{"compound": "intermetallic MnAuAl2", "space_group": "P4/mmm", "method": "DFT (r2SCAN)", "formation energy relative to the convex hull [meV atom⁻¹]": 68, "cohesive energy [eV atom⁻¹]": 3.81, "DOS(E_F) [per eV per atom]": 0.34, "bare Sommerfeld coefficient [mJ/(mol K²)]": 3.24, "density [g cm⁻³]": 8.50, "ΔE_f with SOC [eV atom⁻¹]": -0.371}
{"compound": "alpha-MnS", "space_group": "Fm-3m", "method": "DFT (r2SCAN)", "Cv (T = 50 K) [J/(mol K)]": 12.8, "Cv (T = 100 K) [J/(mol K)]": 30.4, "Cv (T = 200 K) [J/(mol K)]": 43.2, "Cv (T = 298 K) [J/(mol K)]": 46.6, "Cv (T = 600 K) [J/(mol K)]": 49.0, "Cv (T = 1000 K) [J/(mol K)]": 49.6, "measured": "heat capacity 11.937 cal/(mol K) (green, 298 K)"}
{"compound": "PdPt4InGe", "space_group": "P4/mmm", "method": "DFT (r2SCAN)", "formation energy relative to the convex hull [meV atom⁻¹]": 0.0, "cohesive energy [eV atom⁻¹]": 5.21, "DOS(E_F) [per eV per atom]": 0.34, "bare Sommerfeld coefficient [mJ/(mol K²)]": 5.60, "density [g cm⁻³]": 15.66, "ΔE_f with SOC [eV atom⁻¹]": -0.448}
{"compound": "CaAu2Zn2", "space_group": "I4/mmm", "method": "DFT (r2SCAN)", "formation energy relative to the convex hull [meV atom⁻¹]": 0.0, "cohesive energy [eV atom⁻¹]": 2.92, "DOS(E_F) [per eV per atom]": 0.39, "bare Sommerfeld coefficient [mJ/(mol K²)]": 4.60, "density [g cm⁻³]": 9.43, "ΔE_f with SOC [eV atom⁻¹]": -0.563}
{"compound": "ScAlGe", "space_group": "Cmcm", "method": "DFT (r2SCAN)", "formation energy relative to the convex hull [meV atom⁻¹]": 0.0, "cohesive energy [eV atom⁻¹]": 4.47, "DOS(E_F) [per eV per atom]": 0.31, "bare Sommerfeld coefficient [mJ/(mol K²)]": 2.19, "density [g cm⁻³]": 4.48}
{"compound": "yttrium scandium arsenide YScAs2", "space_group": "R-3m", "method": "PET-OMAD-S (machine-learned potential)", "wavenumber of the lowest-lying optical phonon at the Brillouin zone centre (negative if imaginary) [cm^-1]": 154.9, "mean linear expansion coefficient α at room temperature [ppm/°C]": 10.43, "linear thermal expansivity normal to the c-axis at room temperature [ppm/°C]": 9.867, "linear thermal expansion coefficient parallel to the c axis at room temperature [ppm/°C]": 11.56, "mean Gruneisen parameter ⟨γ⟩ (300 K)": 1.462, "molar heat capacity at constant pressure and 300 K [J/(mol K)]": 95.36}
{"compound": "calcium cobalt boride CaCo4B", "space_group": "P6/mmm", "method": "DFT (r2SCAN)", "formation energy relative to the convex hull [meV atom⁻¹]": 118, "cohesive energy [eV atom⁻¹]": 4.57, "DOS(E_F) [per eV per atom]": 1.06, "bare Sommerfeld coefficient [mJ/(mol K²)]": 15.00, "density [g cm⁻³]": 6.30}
{"compound": "intermetallic V2PdAg", "space_group": "P4/mmm", "method": "PBEsol+DMFT", "γ [mJ/(mol K²)]": 19.400}
{"compound": "PtCo5", "space_group": "P-62m", "method": "PBEsol+DMFT", "γ [mJ/(mol K²)]": 90.66}
{"compound": "intermetallic CrPd14In", "space_group": "P4/mmm", "method": "DFT (r2SCAN)", "formation energy relative to the convex hull [meV atom⁻¹]": 14, "cohesive energy [eV atom⁻¹]": 4.12, "DOS(E_F) [per eV per atom]": 1.28, "bare Sommerfeld coefficient [mJ/(mol K²)]": 48.2, "density [g cm⁻³]": 11.36}
{"compound": "intermetallic ZrTa2Fe3(110) surface", "space_group": "P4/mmm", "system": "8.6 Å film", "method": "PBEsol+DMFT", "γ [mJ/(mol K²)]": 23.370}
{"compound": "scandium gold silicide Sc5Au2Si2", "space_group": "Cmce", "method": "DFT (r2SCAN)", "formation energy relative to the convex hull [meV atom⁻¹]": 24, "cohesive energy [eV atom⁻¹]": 4.85, "DOS(E_F) [per eV per atom]": 0.69, "bare Sommerfeld coefficient [mJ/(mol K²)]": 14.76, "density [g cm⁻³]": 6.28, "ΔE_f with SOC [eV atom⁻¹]": -0.834}
{"compound": "intermetallic UCoGa5", "space_group": "P4/mmm", "method": "DFT (r2SCAN)", "Cv (T = 50 K) [J/(mol K)]": 53.9, "Cv (T = 100 K) [J/(mol K)]": 116.9, "Cv (T = 200 K) [J/(mol K)]": 156.1, "Cv (T = 298 K) [J/(mol K)]": 165.9, "Cv (T = 600 K) [J/(mol K)]": 172.2, "Cv (T = 1000 K) [J/(mol K)]": 173.6}
{"compound": "intermetallic BaSn4Bi2", "space_group": "C2/m", "method": "r²SCAN+rVV10", "formation energy relative to the convex hull [meV atom⁻¹]": 140, "cohesive energy [eV atom⁻¹]": 3.24, "DOS(E_F) [per eV per atom]": 0.39, "bare Sommerfeld coefficient [mJ/(mol K²)]": 6.51, "density [g cm⁻³]": 7.91, "ΔE_f with SOC [eV atom⁻¹]": -0.211}
{"compound": "AlNb4", "space_group": "I4/m", "method": "PBEsol+DMFT", "γ [mJ/(mol K²)]": 15.725}
{"compound": "Cu3SbTe4", "space_group": "Pmn21", "method": "r²SCAN+rVV10", "formation energy relative to the convex hull [meV atom⁻¹]": 39, "cohesive energy [eV atom⁻¹]": 3.20, "DOS(E_F) [per eV per atom]": 0.39, "bare Sommerfeld coefficient [mJ/(mol K²)]": 7.28, "density [g cm⁻³]": 6.24, "ΔE_f with SOC [eV atom⁻¹]": -0.051}
{"compound": "intermetallic V7Ru", "space_group": "I4/mmm", "system": "-1.5% uniaxial strain along [001]", "method": "PBEsol+DMFT", "γ [mJ/(mol K²)]": 25.440}
{"compound": "Ba3MgZn2", "space_group": "P4/mmm", "method": "DFT (r2SCAN)", "formation energy relative to the convex hull [meV atom⁻¹]": 37, "cohesive energy [eV atom⁻¹]": 1.91, "DOS(E_F) [per eV per atom]": 0.75, "bare Sommerfeld coefficient [mJ/(mol K²)]": 10.56, "density [g cm⁻³]": 4.31}
{"compound": "sodium silver iridium bromide NaAg2IrBr8", "space_group": "P-1", "method": "r²SCAN+rVV10", "formation energy relative to the convex hull [meV atom⁻¹]": 13, "cohesive energy [eV atom⁻¹]": 2.81, "DOS(E_F) [per eV per atom]": 0.23, "bare Sommerfeld coefficient [mJ/(mol K²)]": 6.6, "density [g cm⁻³]": 5.55, "ΔE_f with SOC [eV atom⁻¹]": -0.571}
{"compound": "barium lead telluride BaPbTe2", "space_group": "R-3m", "method": "DFT (PBEsol)", "wavenumber of the lowest-lying optical phonon at the Brillouin zone centre (negative if imaginary) [cm^-1]": 48.49, "mean linear expansion coefficient α at room temperature [ppm/°C]": 16.17, "mean Gruneisen parameter ⟨γ⟩ (300 K)": 1.681, "molar heat capacity at constant pressure and 300 K [J/(mol K)]": 101.00, "entropy S at T = 298.15 K [J/(mol K)]": 209.68}
{"compound": "intermetallic YScAl6", "space_group": "P-6m2", "method": "DFT (r2SCAN)", "formation energy relative to the convex hull [meV atom⁻¹]": 47, "cohesive energy [eV atom⁻¹]": 4.14, "DOS(E_F) [per eV per atom]": 0.39, "bare Sommerfeld coefficient [mJ/(mol K²)]": 7.36, "density [g cm⁻³]": 3.33}
{"compound": "Cu3SeBr2", "space_group": "Imm2", "method": "r²SCAN, harmonic", "upper-to-lower edge frequency ratio of the lowest phonon band gap (r2SCAN, 1 if no gap)": 1.06, "zero-point energy E_ZP from r2SCAN phonons [meV atom⁻¹]": 23.1, "harmonic vibrational entropy at 298 K from r2SCAN [J/(mol K)]": 253.8}
{"compound": "Ca2RhGa7", "space_group": "P-4m2", "method": "DFT (r2SCAN)", "formation energy relative to the convex hull [meV atom⁻¹]": 72, "cohesive energy [eV atom⁻¹]": 3.44, "DOS(E_F) [per eV per atom]": 0.36, "bare Sommerfeld coefficient [mJ/(mol K²)]": 8.6, "density [g cm⁻³]": 5.89}
{"compound": "intermetallic YSc2Pd3", "space_group": "P4/mmm", "method": "DFT (r2SCAN)", "formation energy relative to the convex hull [meV atom⁻¹]": 19, "cohesive energy [eV atom⁻¹]": 4.97, "DOS(E_F) [per eV per atom]": 0.63, "bare Sommerfeld coefficient [mJ/(mol K²)]": 8.94, "density [g cm⁻³]": 7.25}
{"compound": "intermetallic MnFeZn2", "space_group": "I4/mmm", "method": "DFT (r2SCAN)", "formation energy relative to the convex hull [meV atom⁻¹]": 24, "cohesive energy [eV atom⁻¹]": 2.76, "DOS(E_F) [per eV per atom]": 0.50, "bare Sommerfeld coefficient [mJ/(mol K²)]": 4.72, "density [g cm⁻³]": 7.66}
{"compound": "intermetallic NbIrCuAl", "space_group": "P-43m", "method": "PBEsol+DMFT", "γ [mJ/(mol K²)]": 1.596}
{"compound": "barium yttrium gold antimonide BaYAu2Sb2", "space_group": "P-3m1", "method": "r²SCAN+rVV10", "formation energy relative to the convex hull [meV atom⁻¹]": 65, "cohesive energy [eV atom⁻¹]": 4.26, "DOS(E_F) [per eV per atom]": 0.48, "bare Sommerfeld coefficient [mJ/(mol K²)]": 6.84, "density [g cm⁻³]": 8.77, "ΔE_f with SOC [eV atom⁻¹]": -0.977}
{"compound": "MoCoNi2", "space_group": "Cmcm", "method": "DFT (r2SCAN)", "formation energy relative to the convex hull [meV atom⁻¹]": 71, "cohesive energy [eV atom⁻¹]": 4.88, "DOS(E_F) [per eV per atom]": 0.74, "bare Sommerfeld coefficient [mJ/(mol K²)]": 6.92, "density [g cm⁻³]": 9.75}
{"compound": "calcium tin nitride CaSn2N2", "space_group": "R-3m", "method": "r²SCAN+rVV10", "Cv (T = 50 K) [J/(mol K)]": 24.5, "Cv (T = 100 K) [J/(mol K)]": 55.0, "Cv (T = 200 K) [J/(mol K)]": 91.0, "Cv (T = 298 K) [J/(mol K)]": 106.5, "Cv (T = 600 K) [J/(mol K)]": 119.5, "Cv (T = 1000 K) [J/(mol K)]": 123.0}
{"compound": "magnesium copper titanium nitride Mg3CuTi4N8", "space_group": "P1", "method": "PBEsol+DMFT", "γ [mJ/(mol K²)]": 2.46}
{"compound": "magnesium palladium arsenide Mg6Pd5As", "space_group": "Immm", "method": "DFT (r2SCAN)", "formation energy relative to the convex hull [meV atom⁻¹]": 70, "cohesive energy [eV atom⁻¹]": 3.46, "DOS(E_F) [per eV per atom]": 0.31, "bare Sommerfeld coefficient [mJ/(mol K²)]": 8.8, "density [g cm⁻³]": 6.44}
{"compound": "Pd6GeSi2", "space_group": "P-62m", "method": "DFT (r2SCAN)", "formation energy relative to the convex hull [meV atom⁻¹]": 37, "cohesive energy [eV atom⁻¹]": 4.81, "DOS(E_F) [per eV per atom]": 0.20, "bare Sommerfeld coefficient [mJ/(mol K²)]": 4.14, "density [g cm⁻³]": 9.78}